{"compound": "WHfScO6", "space_group": "No. 102", "method": "r2SCAN+U", "W-site μ_spin magnitude (incl. SOC) [μB]": 0.44}
{"compound": "Zr7O8N4", "space_group": "No. 1", "method": "DFT-r2SCAN", "mean Bader effective charge QB of Zr [e]": 2.56, "mean Bader effective charge QB of O [e]": -1.38, "mean Bader effective charge QB of N [e]": -1.72}
{"compound": "GaKSb4", "space_group": "No. 62", "system": "(101) surface plane", "method": "r2SCAN+rVV10", "specific surface energy [J/m2]": 0.58}
{"compound": "R-3c LaAlO3(01-12), distorted by relaxation, on Pnma SrRuO3(010)", "method": "r2SCAN+rVV10", "remark": "an idealized interface; this method failed its lab check", "clamped-ion inverse interface capacitance [m²/F]": 2.7, "EOT increase with ions held fixed [angstrom]": 0.9}
{"compound": "SnPbCa4", "space_group": "No. 123", "method": "DFT-r2SCAN", "nearest-neighbour bond length d(Ca–Sn) [angstrom]": 3.27, "nearest-neighbour bond length d(Ca–Pb) [angstrom]": 3.28}
{"compound": "VPt2Se6", "space_group": "No. 11", "method": "r2SCAN+rVV10", "volume [Å³ per atom]": 22.1}
{"compound": "monoclinic Y2MoO6 (100) with an orthorhombic Pd3Te2 (010) overlayer", "method": "r2SCAN+rVV10 with HSE06 band edges", "remark": "this method failed a lab check: a barrier's change between two metals on one substrate", "Schottky barrier Φn [eV]": 0.88, "Schottky barrier Φp [eV]": 2.45}
{"compound": "Na2SrPbBr6", "space_group": "R3", "method": "DFT-HSE06", "calculated band-gap energy [eV]": 4.78}
{"compound": "GeSbTe3", "space_group": "No. 12", "method": "HSE06+D3", "calculated minimum direct band gap [eV]": 0.50, "density ρ [g/cm^3]": 6.20, "formation energy ΔEcp relative to the most competing phases [meV/atom]": 20}
{"compound": "CoMn", "space_group": "No. 221", "method": "r2SCAN+rVV10", "mean energy for a set of vacant lattice sites [eV]": 2.50}
{"compound": "HfZrO4", "space_group": "P21", "system": "As on O's site, site 2a at 0.43 0.14 0.37", "method": "r2SCAN with HSE06 band edges", "remark": "further charges may be stable", "transition level (+3/+1) above Ev [eV]": 2.51, "transition level (+3/+1) below Ec [eV]": 3.20, "donor level (+1/0) above Ev [eV]": 3.12, "donor level (+1/0) below Ec [eV]": 2.59, "acceptor level (0/-1) above Ev [eV]": 3.28, "acceptor level (0/-1) below Ec [eV]": 2.43}
{"compound": "MgZr2Cu", "space_group": "P4mm", "method": "DFT-r2SCAN", "intraband plasma frequency [eV]": 3.80, "vF,rms [×10⁵ m/s]": 4.88, "ρλ [×10⁻¹⁶ Ω m²]": 18.1, "ωp,min [eV]": 3.59, "largest principal plasma frequency [eV]": 3.90, "figure of merit ρλ along the optimal transport axis [×10⁻¹⁶ Ω m²]": 17.1}